DFT results

Compound  Symmetry  Functional  Remark  net magnetic moment [μB per formula unit]
tetragonal C3O6  P4_12_12  optB86b-vdW  -  0.00
monoclinic Ni2Fe  Cm  r2SCAN  -  4.30
tetragonal MgSiF6  I4/m  r2SCAN  -  0.00
orthorhombic Co2FeDy2  Immm  r2SCAN  4f moments left out  0.00
monoclinic CuSr2F8  C2/m  HSE06  -  1.00
monoclinic SnZrSiO6  C2/m  r2SCAN  -  0.00
cubic CoFeNbGe  F-43m  r2SCAN  -  2.0
tetragonal Zr2Sb2H  P-4m2  r2SCAN  -  0.00
triclinic LuEr7Na24Br48  P-1  r²SCAN+rVV10  4f moments left out  0.00
rhombohedral CrRaF6  R-3m  r2SCAN  -  2.00
cubic Pd4H3  Pm-3m  r2SCAN  -  0.00
perovskite-type Rh3GdB  -  PBE+U  -  6.88
Mg6AsP3  Ia-3  r2SCAN  -  0.00
orthorhombic AuMgCa  Pnma  r2SCAN  -  0.00
NaSnCl3  R3c  r²SCAN+rVV10  -  0.00
TaTi2  Fd-3m  BLYP  another spin order may be lower  0.99
triclinic Sn2Cr3Fe3Li4O16  P1  r²SCAN+U  -  0.00
monoclinic UCa2Li3S6  C2/m  r2SCAN  -  0.00
hexagonal BaLiN  P6_3/mmc  r2SCAN  -  0.00
hexagonal Be3Cr  P6_3/mmc  r2SCAN  -  0.00
orthorhombic PdBaGe2  Cmcm  r2SCAN  -  0.00
monoclinic MnSiO3  C2/c  r²SCAN+U  -  0.00
FeRh2Sn  I4/mmm  r2SCAN  -  4.14
rhombohedral WBi6O12  R-3  r²SCAN+rVV10  -  0.00